Computed values

With r2SCAN, we obtain for CrMn3Ni2 (#38) a volume of the unit cell (Z = 2) of 126.3 Å³.

Calculations on GaSn (#221) with PBE yield a volume of the unit cell of 47.38 Å³ and a number of atoms in the cell of 2.

With r2SCAN, we obtain for Pr2RuIrSi2 (#115) a volume of the unit cell of 124.9 Å³ and a number of atoms in the cell of 6.

Calculations on β-lead dioxide with PET-OMAD-S (machine-learned potential) yield a volume of the unit cell of 85.83 Å³, a number of atoms in the cell of 6 and a volume per atom of 14.31 Å³.

Calculations on ordered InP0.25Sb0.75 (#115) with PBEsol yield a volume of the unit cell (8 atoms) of 257.2 Å³ and a volume per atom of 32.15 Å³.

With PBEsol, we obtain for LiCuAl2Se4 (#82) a volume of the unit cell (Z = 2) of 350.6 Å³.

Calculations on TaCo2Ni (I-4m2) with PBEsol yield a volume of the unit cell (Z = 2) of 94.52 Å³ and a volume per atom of 11.82 Å³.

With LDA, we obtain for TiPdSi (#62) a volume of the unit cell (Z = 4) of 169.4 Å³.

With PET-OMat-S (machine-learned potential), we obtain for ZnO (Pm-3m) a volume of the unit cell of 19.63 Å³ and a number of atoms in the cell of 2.

With r2SCAN, we obtain for sodium hexafluorostannate (#162) a volume of the unit cell (9 atoms) of 121.1 Å³ and a volume per atom of 13.45 Å³.

Calculations on Ba4Be4Si19 (#161) with r2SCAN yield a volume of the unit cell (hexagonal axes) of 3235 Å³ and a number of formula units Z of 6.

Calculations on SbTaF8 (#10) with SevenNet-0+D3(BJ) (machine-learned potential) yield a volume of the unit cell of 148.4 Å³ and a number of formula units Z of 1.

With PET-OMat-S (machine-learned potential), we obtain for Y2In3BAs6 (Cm) a volume of the unit cell of 643.3 Å³ and a number of atoms in the cell of 24.

Calculations on CaSrICl3 (#160) with PBEsol yield a volume of the unit cell (hexagonal axes, 18 atoms) of 542.5 Å³.

Calculations on TiRhCu (#15) with SG4 yield a volume of the unit cell (12 atoms) of 163.6 Å³.

With PBEsol, we obtain for Hf3B2 (#127) a volume of the unit cell of 142.8 Å³ and a number of formula units Z of 2.

Calculations on L12 Pt3Al with MEAM (force field) yield a volume of the unit cell (Z = 1) of 57.93 Å³.

With MS-B86bl, we obtain for HfZrSbP (R3m) a volume of the unit cell (hexagonal axes) of 248.6 Å³ and a number of formula units Z of 3.

With r2SCAN+rVV10, we obtain for Li2CeBr6 (#162) a volume of the unit cell of 248.7 Å³ and a number of formula units Z of 1.

With r2SCAN+D4, we obtain for Zr2Se3S3 (Pm) a volume of the unit cell (8 atoms) of 185.3 Å³ and a volume per atom of 23.16 Å³.

With SOGGA, we obtain for LaTi2Si4 (#139) a volume of the unit cell of 231.0 Å³, a number of atoms in the cell of 14 and a volume per atom of 16.50 Å³.

Calculations on Ga4TeSe2S (#156) with PBE+D3(BJ) yield a volume of the unit cell of 200.4 Å³, a number of formula units Z of 1 and a volume per atom of 25.05 Å³.

With revPBE, we obtain for OsSi (Pm-3m) a volume of the unit cell (2 atoms) of 26.02 Å³ and a volume per atom of 13.01 Å³.

Calculations on TiRu7 (P-6m2) with GFN1-xTB (tight binding) yield a volume of the unit cell (Z = 1) of 114.3 Å³.